Computed values

[r2SCAN with HSE06 band edges] La₂SiO₄Se (space group Pbcm, #57), oxygen vacancy, reduced coordinates (0.23, 0.58, 0.03), position 8e: emission FWHM at 300 K for electron capture in charge state +2 = 0.70 eV
[r2SCAN with HSE06 band edges] gurimite (Ba₃V₂O₈), chlorine-for-oxygen substitution, Wyckoff 6c, x = 0, y = 0, z = 0.33 (remark: further charges may be stable): PL FWHM (300 K, hole capture, initial charge 0) = 0.70 eV
[r2SCAN with HSE06 band edges] Mg₃MoN₄ (space group Pmn2₁, #31), magnesium interstitial (remark: further charges may be stable): PL FWHM (300 K, hole capture, initial charge +1) = 0.53 eV
[DD-RSH-CAM] zincblende InP (space group F4̄3m, #216), tin-for-phosphorus substitution (remark: further charges may be stable): PL FWHM (300 K, hole capture, initial charge -1) = 0.26 eV
[r2SCAN with HSE06 band edges] KNaSmTaO₅ (space group P4/nmm, #129), sodium vacancy: emission FWHM at 300 K for electron capture in charge state 0 = 0.82 eV
[r2SCAN with HSE06 band edges] La2Pd2O5 (space group P42/m), interstitial O (remark: further charges may be stable): PL FWHM (300 K, hole capture, initial charge -1) = 0.46 eV
[r2SCAN+rVV10 with HSE06 band edges] CsErCdTe₃ (space group Cmcm, #63), antisite cadmium on the erbium sublattice (remark: further charges may be stable): emission FWHM at 300 K for electron capture in charge state 0 = 0.44 eV
[r2SCAN+rVV10 with HSE06 band edges] Mg₄SnSe₆ (space group Cc, #9), tin vacancy (remark: further charges may be stable): PL FWHM (300 K, hole capture, initial charge -2) = 0.37 eV